* Hf3NiO (hafnium nickel oxide) (Cmcm): DFT (r2SCAN) total magnetic moment 0.00 μB/formula unit